{"formula": "MnN2Br2", "sg": "C2/m", "xc": "r2SCAN+rVV10", "a-axis electron effective mass [m_e]": 2.0, "electron effective mass along b [m_e]": 17}
{"formula": "Ag2 Ba2 Ca1 S4", "sg": "C2/m, no. 12", "xc": "r2SCAN+rVV10", "effective mass of electrons at an angle of 21° to the crystallographic c axis [m_e]": 0.28, "electron effective mass along b [m_e]": 0.34, "conduction-band effective mass at 13° from [101] [m_e]": 0.69}
{"formula": "cadmium monoxide (CdO)", "sg": "P6_3/m, no. 176", "xc": "r2SCAN", "conduction-band effective mass parallel to the ab plane [m_e]": 0.19, "me* along c [m_e]": 0.14, "experiment": "CdO (Fm-3m): electron mass = 0.14 m_e"}
{"formula": "AgI3O8", "sg": "Pnc2", "xc": "r2SCAN", "me* along c [m_e]": 0.99, "a-axis electron effective mass [m_e]": 1.3, "electron effective mass along b [m_e]": 1.9}
{"formula": "O5 Sb2 Tl4", "sg": "Cm, no. 8", "xc": "r2SCAN", "electron effective mass along b [m_e]": 0.49, "conduction-band effective mass at 19° from [10−1] [m_e]": 0.76, "conduction-band effective mass at 5° from [101] [m_e]": 1.2}
{"formula": "diindium trisulfide (In2S3)", "sg": "C2/m, no. 12", "xc": "r2SCAN", "electron effective mass perpendicular to the bc plane [m_e]": 0.35, "me* along c [m_e]": 1.0, "electron effective mass along b [m_e]": 1.3}
{"formula": "C14H26N4", "sg": "P-1", "xc": "r2SCAN+rVV10", "a-axis electron effective mass [m_e]": 1.8, "electron effective mass at 5° from the normal to the ac plane [m_e]": 6.0}
{"formula": "C14H14B2N2O12Pt", "sg": "P-1, no. 2", "xc": "r2SCAN+rVV10", "a-axis electron effective mass [m_e]": 3.2, "conduction-band effective mass at 18° from [111] [m_e]": 18}
{"formula": "Fe2 Nd2 O3 Se2", "sg": "I4/mmm, no. 139", "xc": "r2SCAN", "conduction-band effective mass parallel to the ab plane [m_e]": 17}
{"formula": "Li2NbF6", "sg": "P-31m", "xc": "r2SCAN", "conduction-band effective mass parallel to the ab plane [m_e]": 25}
{"formula": "Cr1 O1 Se1", "sg": "C2/m, no. 12", "xc": "r2SCAN", "electron effective mass along b [m_e]": 1.0, "effective electron mass at 19° to the a* axis [m_e]": 1.2, "effective mass of electrons at an angle of 19° to the crystallographic c axis [m_e]": 9.6}
{"formula": "C15H10Cl2N4O2", "sg": "P-1, no. 2", "xc": "r2SCAN+rVV10", "effective electron mass at 5° to the a* axis [m_e]": 3.1, "conduction-band effective mass at 16° from the normal to the (001) plane [m_e]": 6.4, "effective electron mass along a direction 10° from [010] [m_e]": 26}
{"formula": "Ba1 Cu1 Te3 Y1", "sg": "P2_1/m, no. 11", "xc": "r2SCAN+rVV10", "electron effective mass along b [m_e]": 0.25, "effective mass mn* for electrons 2° away from the a axis [m_e]": 0.39, "conduction-band effective mass at 2° from the normal to the (001) plane [m_e]": 7.3}
{"formula": "Zn2NiSeO6", "sg": "C2/c", "xc": "r2SCAN+U", "effective mass mn* for electrons 17° away from the a axis [m_e]": 0.29, "electron effective mass along b [m_e]": 0.34, "conduction-band effective mass at 17° from the normal to the (001) plane [m_e]": 0.37}
{"formula": "Cs2 Cu2 H6 Sr1", "sg": "R-3m, no. 166", "xc": "r2SCAN", "conduction-band effective mass parallel to the ab plane [m_e]": 1.1, "me* along c [m_e]": 5.4}
{"formula": "C36H16N4O2", "sg": "P-1, no. 2", "xc": "r2SCAN+rVV10", "effective electron mass along a direction 2° from [010] [m_e]": 1.2, "effective electron mass at 5° to the a* axis [m_e]": 5.6, "effective mass of electrons at an angle of 5° to the crystallographic c axis [m_e]": 34}
{"formula": "C20H14N2O2", "sg": "P2_1/c, no. 14", "xc": "r2SCAN+rVV10", "electron effective mass along b [m_e]": 2.9, "effective mass of electrons at an angle of 5° to the crystallographic c axis [m_e]": 9.2}
{"formula": "Ca4 Ga1 Nb1 O8", "sg": "P2_1/c, no. 14", "xc": "r2SCAN", "electron effective mass along b [m_e]": 3.1, "effective mass of electrons at an angle of 6° to the crystallographic c axis [m_e]": 5.7, "effective electron mass at 6° to the a* axis [m_e]": 16}
{"formula": "Br5 Cs2 I1 Sn1", "sg": "I4mm, no. 107", "xc": "r2SCAN+rVV10", "conduction-band effective mass parallel to the ab plane [m_e]": 0.39, "me* along c [m_e]": 0.30}
{"formula": "Cl6 Na2 Rb1 Y1", "sg": "R3, no. 146", "xc": "r2SCAN+rVV10", "conduction-band effective mass parallel to the ab plane [m_e]": 14, "me* along c [m_e]": 7.7}
{"formula": "Am3 I8 Pb1", "sg": "P3m1, no. 156", "xc": "r2SCAN+rVV10", "conduction-band effective mass parallel to the ab plane [m_e]": 0.30}
{"formula": "As1 Cl1 O2 V1", "sg": "P2_1/m, no. 11", "xc": "r2SCAN+U", "effective mass of electrons at an angle of 8° to the crystallographic c axis [m_e]": 1.2, "electron effective mass along b [m_e]": 1.5, "effective electron mass at 8° to the a* axis [m_e]": 2.4}
{"formula": "Ca3 Na1 O6 Rh1", "sg": "R-3c, no. 167", "xc": "r2SCAN", "conduction-band effective mass parallel to the ab plane [m_e]": 6.5, "me* along c [m_e]": 12}
{"formula": "Ag1 Cl8 K3 Mn2", "sg": "P-3m1, no. 164", "xc": "r2SCAN+U+rVV10", "conduction-band effective mass parallel to the ab plane [m_e]": 0.55, "me* along c [m_e]": 0.56}
{"formula": "Nb1 O5 Pa1", "sg": "P222_1, no. 17", "xc": "r2SCAN", "me* along c [m_e]": 0.75, "electron effective mass along b [m_e]": 0.81}
{"formula": "Mn1 N4 Pu2 Sr1", "sg": "Cmcm, no. 63", "xc": "r2SCAN", "electron effective mass along b [m_e]": 4.8, "a-axis electron effective mass [m_e]": 16, "me* along c [m_e]": 34}
{"formula": "O24 P1 Si5 Y1 Zr5", "sg": "C222, no. 21", "xc": "r2SCAN", "a-axis electron effective mass [m_e]": 4.9, "electron effective mass along b [m_e]": 6.1}
{"formula": "MgV3O8", "sg": "Cm", "xc": "r2SCAN+U", "electron effective mass along b [m_e]": 1.9, "effective electron mass at 3° to the a* axis [m_e]": 5.3, "effective mass of electrons at an angle of 3° to the crystallographic c axis [m_e]": 24}
{"formula": "Ag1 P1 Rb1 S3", "sg": "C2/m, no. 12", "xc": "r2SCAN+rVV10", "electron effective mass along b [m_e]": 0.25, "me* along c [m_e]": 0.34, "electron effective mass perpendicular to the bc plane [m_e]": 2.6}
{"formula": "WMo3Se2S6", "sg": "P-6m2", "xc": "r2SCAN+rVV10", "conduction-band effective mass parallel to the ab plane [m_e]": 0.45}
{"formula": "B2 Be2 Ca1 F1 Na1 O6", "sg": "Cc, no. 9", "xc": "r2SCAN", "conduction-band effective mass at 4° from the normal to the (001) plane [m_e]": 0.45, "effective mass mn* for electrons 4° away from the a axis [m_e]": 0.67, "electron effective mass along b [m_e]": 0.70}
{"formula": "Bi1 Ce1 Rb2 Se4", "sg": "P2/m, no. 10", "xc": "r2SCAN+rVV10", "electron effective mass along b [m_e]": 0.19, "effective electron mass at 6° to the a* axis [m_e]": 0.65, "effective mass of electrons at an angle of 6° to the crystallographic c axis [m_e]": 1.5}